formula  space group  theory  volume [Å³ per atom]
LiCuS  P63/mmc  r²SCAN+rVV10  14.5